AM05 run on cubic perovskite IrBaO₃ finished: unit-cell volume (5 atoms) = 64.20 Å³, volume per atom = 12.84 Å³
PET-MAD-S 1.6 (machine-learned potential) run on TaCu (Pm-3m) finished: unit-cell volume (Z = 1) = 29.78 Å³
PET-OMat-S (machine-learned potential) run on NbTa₃As₄ (C2) finished: unit-cell volume (16 atoms) = 283.1 Å³, volume per atom = 17.69 Å³
r²SCAN run on Sn₂AuAg₇Sb₂ (Fmm2) finished: unit-cell volume (48 atoms) = 998.8 Å³
PET-OMat-S (machine-learned potential) run on Fe₄CdCaO₈ (R3m) finished: unit-cell volume (hexagonal axes, Z = 3) = 520.0 Å³
r²SCAN+rVV10 run on InLiP₂Se₆ (P3̄1c) finished: unit-cell volume (20 atoms) = 480.0 Å³, volume per atom = 24.00 Å³
PBEsol run on InAsO₄ (Cmmm) finished: unit-cell volume (12 atoms) = 133.0 Å³
LDA run on PdNiCo₂Zr₈ (P422) finished: unit-cell volume (Z = 1) = 211.4 Å³, volume per atom = 17.62 Å³
PBEsol run on CuPd₂Pt (P4/mmm) finished: unit-cell volume = 55.72 Å³, number of formula units Z = 1, volume per atom = 13.93 Å³
r²SCAN run on Ag₅Pt₄ (I4/mmm) finished: unit-cell volume = 292.9 Å³, number of formula units Z = 2
r²SCAN+rVV10 run on BaSe₃ (C2/m) finished: unit-cell volume = 231.2 Å³, number of atoms in the cell = 8
r²SCAN+rVV10 run on ReSSe (R3m) (remark: doubtful: it relaxed to a cell whose proportions differ from the given one's by over 8%) finished: unit-cell volume (hexagonal axes, Z = 3) = 176.6 Å³
PBEsol run on Ga₂CuCo₃Ti₂ (P4/nmm) finished: unit-cell volume (Z = 2) = 195.4 Å³
rVV10 run on Zn₂OCl₂ (P3̄m1) finished: unit-cell volume = 82.13 Å³, number of atoms in the cell = 5
PBEsol run on Zr₈Si (I4/mmm) finished: unit-cell volume (Z = 2) = 376.6 Å³
WC run on Cd₂Mg₂S₃Se (Amm2) finished: unit-cell volume (16 atoms) = 390.5 Å³